Calculated properties

Task: estimate the r²SCAN result for ordered Sc0.5In0.5N (I-42d).
Answer: unit cell volume 241.4 Å³ and number of atoms in the cell 16

Task: estimate the r²SCAN+rVV10 result for CdZn2I6 (Fdd2).
Answer: unit cell volume (72 atoms) 3017 Å³

Task: estimate the r²SCAN result for MgZn3S3Se (Cm).
Answer: unit cell volume 336.6 Å³ and number of formula units Z 2

Task: estimate the PBEsol result for LaSbIn2O6 (P-3m1).
Answer: unit cell volume (Z = 1) 150.2 Å³

Q: What does r²SCAN give for NbCoRu (I4mm)?
A: The unit cell volume (6 atoms) is 86.70 Å³.

Q: What does rVV10 give for SnGeO3 (P2_1/c)?
A: The unit cell volume (20 atoms) is 347.3 Å³.

Task: estimate the PBEsol result for Y3TlSi (Pm-3m).
Answer: unit cell volume (5 atoms) 149.0 Å³

Q: What does r²SCAN+rVV10 give for Heusler ScPd2Ga?
A: The unit cell volume (16 atoms) is 251.7 Å³.

Q: What does PBE give for S (P3221) (remark: doubtful)?
A: The unit cell volume is 96.95 Å³ and the number of atoms in the cell is 3.

Q: What does r²SCAN give for Sr2Ta2O7 (P2_1/c)?
A: The unit cell volume (44 atoms) is 613.8 Å³.

Task: estimate the r²SCAN result for YSc3O6 (P21/m).
Answer: unit cell volume (Z = 2) 230.2 Å³

Q: What does r²SCAN give for Ti5Pt2Cu3In3Sn2 (Cm)?
A: The unit cell volume (30 atoms) is 564.0 Å³ and the volume per atom is 18.80 Å³.

Q: What does PET-MAD-S 1.6 (machine-learned potential) give for GaSiP (R3m)?
A: The unit cell volume (hexagonal axes, Z = 6) is 364.0 Å³.

Task: estimate the PBE+D3(BJ) result for Na (Im-3m).
Answer: unit cell volume 66.81 Å³ and number of atoms in the cell 2

Q: What does r²SCAN give for Lu2Pt5Si2 (P4/mmm)?
A: The unit cell volume (9 atoms) is 149.9 Å³.

Q: What does HSE06 give for Ru2Rh (I4/mmm)?
A: The unit cell volume is 79.87 Å³, the number of formula units Z is 2 and the volume per atom is 13.31 Å³.

Task: estimate the PET-OMat-S (machine-learned potential) result for TaSi5C6 (P3m1).
Answer: unit cell volume (12 atoms) 133.4 Å³ and volume per atom 11.12 Å³

Task: estimate the HSEsol result for hexagonal MnPtGa (P63/mmc).
Answer: unit cell volume (6 atoms) 90.24 Å³

Task: estimate the r²SCAN result for CsCuZnTe2 (I-4m2).
Answer: unit cell volume 300.7 Å³ and number of atoms in the cell 10

Q: What does vdW-DF-cx give for LiYS2 (P4/mmm)?
A: The unit cell volume (Z = 1) is 79.40 Å³.

Task: estimate the PBE result for Cs2Se (Fm-3m).
Answer: unit cell volume 615.6 Å³ and number of atoms in the cell 12

Q: What does PBE give for MgGeNP (P3m1)?
A: The unit cell volume is 69.19 Å³ and the number of atoms in the cell is 4.

Q: What does r²SCAN give for AlSbO4 (P-42_1m)?
A: The unit cell volume (Z = 8) is 491.0 Å³ and the volume per atom is 10.23 Å³.

Task: estimate the vdW-DF-C09 result for wurtzite AlSb.
Answer: unit cell volume 118.7 Å³ and number of formula units Z 2